First-principles data

HSE06 hybrid DFT run on intermetallic HfCuGa [P6̄m2] finished: lowest zone-center optical phonon frequency (negative if imaginary) = 120.5 cm-1
r2SCAN+rVV10 run on Ca₃As₂P [P6̄2m] finished: mean on-site force constant Φii of Ca = 85 N/m, mean on-site force constant Φii of As = 101 N/m, mean on-site force constant Φii of P = 117 N/m
r2SCAN meta-GGA run on Y₆WO₁₂ (yttrium tungsten oxide) [R3̄] finished: bandgap at 300 K computed with the r²SCAN functional = 2.39 eV
DFT-LDA run on In₃Ga₂As₅ (indium gallium arsenide) [R3m], +1.5% biaxial strain in the (0001) plane (remark: doubtful: the gap is so narrow that the bands may be crossed or inverted) finished: computed energy band gap = 0.03 eV